La2Pt2Zn15 (R-3m) by r²SCAN => bulk modulus 95 GPa
La2Pd4Zn5 (Fmmm) by r²SCAN => bulk modulus 99 GPa
KBaPO4 (Pnma) by r²SCAN => bulk modulus 61 GPa
Ta3AlC2 MAX phase by r²SCAN => bulk modulus 238 GPa
BaRu(BO3)2 (R-3c) by r²SCAN => bulk modulus 109 GPa
Ba3Ga3Si (Imm2) by r²SCAN => bulk modulus 30 GPa
FePt12Cu3 (P4/mmm) by r²SCAN => bulk modulus 245 GPa
TlSe2 (I4/mcm) by r²SCAN => bulk modulus 28 GPa
In3Al3P5Bi (Cm) by PET-OMat-S (machine-learned potential) => bulk modulus 60 GPa
Mn2NiGe (P4/mmm) by r²SCAN => bulk modulus 115 GPa
Ta4BeB3 (Pmm2) by r²SCAN => bulk modulus 275 GPa
cassiterite (SnO2), using the r²SCAN-relaxed structure by AFQMC, under hydrostatic pressure (remark: in a supercell of 12 atoms, carried to the infinite crystal by the RPA) => bulk modulus 212 GPa [measured: bulk modulus 212.3 GPa (rutile)]
AgAu (I41/amd) by r²SCAN => bulk modulus 127 GPa
SrLaPt2P2 (P-3m1) by PET-MAD-S 1.6 (machine-learned potential) => bulk modulus 79 GPa
MgZrCu (I4mm) by r²SCAN => bulk modulus 76 GPa
TbPtIn (P-62m) by r²SCAN => bulk modulus 111 GPa
V6CO2 (P-31m) by r²SCAN => bulk modulus 251 GPa
Sc3ZrCu2 (P4/mmm) by r²SCAN => bulk modulus 83 GPa
Co7Pt (Fm-3m) by r²SCAN => bulk modulus 209 GPa
CaY2Te4 (Fd-3m) by r2SCAN+rVV10 => bulk modulus 41 GPa
LiGe2VO6 (P21/c) by r2SCAN+U => bulk modulus 104 GPa
c-HfO2 by r²SCAN => bulk modulus 271 GPa [measured: HfO2 (PbCl2 type, Pnma): bulk modulus 340 GPa]
LiCdInTe3 (P1) by HSE => bulk modulus 29 GPa
Hf6OsSb2 (P-62m) by GGA-PBEsol => bulk modulus 136 GPa
Hf2N2S (Immm) by r²SCAN => bulk modulus 144 GPa
SrGa2P2 (R-3m) by r²SCAN => bulk modulus 67 GPa
ZnFe2O4 (Imma) by GGA-PBEsol => bulk modulus 177 GPa [measured: ZnFe2O4 (spinel, Fd-3m): bulk modulus 180 GPa (298 K, isothermal, second-order Birch-Murnaghan fit, high-pressure X-ray diffraction)]
Mn2HfSe6 (P-3m1) by r2SCAN+U => bulk modulus 24 GPa
Cs3ZnH5 (I4/mcm) by r²SCAN => bulk modulus 14 GPa
YCo2Sn2 (P21/m) by r²SCAN => bulk modulus 86 GPa
CdMnAu2 (Fm-3m) by GGA-PBEsol => bulk modulus 126 GPa
Ca3Zn4Sn2 (C2/m) by r²SCAN => bulk modulus 44 GPa